Calculated properties

monoclinic H3KO6P2 (#14) by r2SCAN -> elastic constant C46 2.3 GPa
monoclinic Mg2Na3O6Ta (#12) by r2SCAN -> ΔE_hull 7 meV/atom, cohesive energy 5.30 eV/atom, density 5.00 g/cm3, E_form (SOC) -2.664 eV/atom
orthorhombic GeOSr3 (#74), positive charge carriers (holes) by r2SCAN + spin-orbit coupling (remark: The undoped crystal's own electrons and holes change the coefficient by 10 μV/K or more up to 10¹⁸ per cm³ at 600 K and up to 10¹⁹ at 900 K, and the second set's often at heavier doping and lower temperature too. Those values hang on the gap, and on giving electrons and holes the same relaxation time. r2SCAN usually makes a gap too narrow. HSE06 gives these bands a gap of 0.56 eV) -> (S²σ/τ)_max at T = 300 K subject to abs(S) ≥ 100 μV/K 4.4 ×10¹⁰ W/(m K² s)
cubic Cs3O3Sb (#198) by r2SCAN+rVV10 -> ΔE_hull 0.0 meV/atom, cohesive energy 3.66 eV/atom, density 5.05 g/cm3, E_form (SOC) -1.705 eV/atom
ramsdellite titanium dioxide (#62), (100) face, terminated by O over Ti, from the bulk band edges by HSE06 -> E_vac − E_CBM 4.83 eV; vs experiment: TiO2 (phase not stated): surface electron affinity = 3.9 eV
Ta2Mn2FeAl (Cmcm) by PBEsol+DMFT -> maximum long-time d-shell magnetic moment in the paramagnetic phase 0.954 μ_B, max. instantaneous d moment 2.183 μ_B, effective mass enhancement 2.218
orthorhombic Au3Ba2Pt (#25) by r2SCAN -> electron occupation of the 5p subshell per barium atom 6.0, band center ε_5p − EF of occupied Ba states -13.64 eV, electron occupation of the 5d subshell per platinum atom 9.4, band center ε_5d − EF of occupied Pt states -2.24 eV, electron occupation of the 5d subshell per gold atom 9.8, band center ε_5d − EF of occupied Au states -4.32 eV
SrZnO2 (Pnma), holes by HSE06 + spin-orbit coupling -> Seebeck coefficient (1e+18 cm⁻³ doping, 300 K) 687 uV/K, Seebeck coefficient (1e+19 cm⁻³ doping, 300 K) 489 uV/K, Seebeck coefficient (1e+20 cm⁻³ doping, 300 K) 293 uV/K, Seebeck coefficient (1e+21 cm⁻³ doping, 300 K) 106 uV/K
tetragonal CoMn2Po (#129) by r2SCAN -> average volume per atom 20.6 A^3/atom
SrCuP (P63/mmc), on the lattice of BaCuP by HSE06 -> lowest zone-center optical phonon frequency (negative if imaginary) 74.80 cm⁻¹
chalcopyrite As2BeSi by evGW0@r2SCAN -> computed min. direct gap 1.693 eV
monoclinic Cl6K2Np (#12) by r2SCAN+U -> electron occupation of the 3p subshell per potassium atom 6.0, occupied K 3p band centre relative to the VBM -11.95 eV, electron occupation of the 6d subshell per neptunium atom 2.2, electron occupation of the 5f subshell per neptunium atom 3.8, occupied Np 5f band centre relative to the VBM -0.73 eV, electron occupation of the 3p subshell per chlorine atom 5.4
orthorhombic CuSc2Si (#38) by r2SCAN -> colour parameter L* 77, CIE a* -1, yellowness (b*) 10, chroma (C*ab) 10
monoclinic CuInSSe (#9) by r2SCAN -> enthalpy of formation -0.60 eV/atom
monoclinic Li2N6Ta3U (#12) by r2SCAN -> closest Ta–N contact distance 2.09 Å, closest Li–N contact distance 2.26 Å, closest U–N contact distance 2.27 Å
kotoite-type cadmium orthoborate by GW (G₀W₀@r2SCAN) -> computed band gap 3.84 eV